Simulation summary

[DFT (PBEsol)] GaSb (space group P4/mmm): cell volume (2 atoms) = 45.94 Å³
[DFT (PBEsol)] Ge2STe (space group P4/mmm): unit-cell volume = 90.76 Å³, number of atoms in the cell = 4
[r2SCAN meta-GGA] Ti2Os (space group I4/mmm): volume of the unit cell = 91.98 Å³, number of atoms in the cell = 6
[SevenNet-0+D3(BJ) (machine-learned potential)] defect chalcopyrite CdAl2Se4: cell volume (Z = 2) = 352.8 Å³
[r2SCAN meta-GGA] BaAu2Ga5 (space group Immm): cell volume = 333.3 Å³, number of atoms in the cell = 16
[MACE-MPA-0 (machine-learned potential)] TiAs (space group P213): unit cell volume (Z = 4) = 127.6 Å³
[DFT (PBEsol)] AuCu4Ag2In2 (space group C2/m): cell volume V (Z = 2) = 275.5 Å³, volume per atom = 15.30 Å³
[HSE06 hybrid DFT] NaCdP (space group P4/nmm): volume of the conventional unit cell = 133.3 Å³, number of formula units Z = 2
[r2SCAN meta-GGA] MgLaGa4 (space group F-43m): cell volume (Z = 4) = 492.9 Å³
[r2SCAN meta-GGA] K2CuNbSe4 (space group Fddd): volume of the unit cell (Z = 8) = 1888 Å³
[DFT (PBE)] Y4Fe3Rh6Si5 (space group R-3m): volume of the conventional unit cell (hexagonal axes, Z = 3) = 855.9 Å³
[r2SCAN meta-GGA] Sc2Zr2GeS8 (space group C2/m): conventional cell volume (Z = 2) = 592.0 Å³